First-principles data

When Im-3m Mo(100) on Cmce Ba2PdF6(100) is calculated with r2SCAN+rVV10, the shortest distance across is 2.05 Å and the interface dipole is -0.839 eV.

When TiMgCsBr₆ (C2, No. 5) is calculated with DFT-HSE06, the computed band gap is 2.66 eV.

We ran r2SCAN with HSE06 band edges on the point defect V_{N} in Al₂C₃N₆ (R3̄c, No. 167) (in equilibrium with the host's decomposition products) (remark: further charges may be stable) and found that its formation energy with Fermi level in mid gap is 1.98 eV.

When CaNi₃C₄O₁₂ (R32, No. 155) is calculated with r2SCAN+U, the effective density of valence states at 300 K is 7.9e+19 per cm³, the distance to the next valence band of its spin is 0.09 eV and the distance to the valence top of the other spin is 0.21 eV.

We ran r2SCAN shifted to the HSE06 gap on Rb2Te2O7 (Pbam) and found that its refractive index at 589 nm (along a) is 1.88, its refractive index at 589 nm (along b) is 1.88 and its refractive index at 589 nm (along c) is 1.86.

We ran r2SCAN+U on MnCsHP₃O₁₀ (C2, No. 5) and found that its distance to the next valence band of its spin is 0.92 eV.

When V₅B₆ (Cmmm, No. 65) is calculated with r2SCAN+DMFT at 600 K with a fixed double counting, paramagnetic, the paramagnet's gap by DMFT is 0.0 eV, the mass enhancement by DMFT is 1.16, the electronic heat capacity coefficient γ by DMFT, per formula unit is 10.0 mJ/(mol K²), the instantaneous local moment by DMFT is 1.74 μB and the lasting local moment by DMFT is 0.10 μB.

We ran DFT-r2SCAN on thortveitite-type Cu₂As₂O₇ and found that its electrons per atom (filled shells, Cu 3d) is 9.2, its band centre from the valence band top (filled shells, Cu 3d) is -1.78 eV, its electrons per atom (filled shells, As 4s) is 0.5, its band centre from the valence band top (filled shells, As 4s) is -9.72 eV, its electrons per atom (filled shells, As 4p) is 1.2 and its band centre from the valence band top (filled shells, As 4p) is -5.80 eV.

We ran DFT-r2SCAN on VNb₄Te₄ (Cm, No. 8) and found that its volume is 23.9 Å³ per atom.

When AlCdGd₃S₇ (P6₃, No. 173) (600 K) is calculated with DFT-r2SCAN, the lattice thermal conductivity within one 100 nm grain (a) is 0.67 W/(m K), the lattice thermal conductivity within one 100 nm grain (b) is 0.67 W/(m K) and the lattice thermal conductivity within one 100 nm grain (c) is 0.87 W/(m K).

When BiClF₈ (P1̄, No. 2) is calculated with r2SCAN+rVV10, the distance to the next valence band is 0.01 eV.

When OsAcCaO₆ (P312, No. 149) is calculated with DFT-r2SCAN, the magnetisation is 0.085 T and the spin polarisation at Fermi level is 100 %.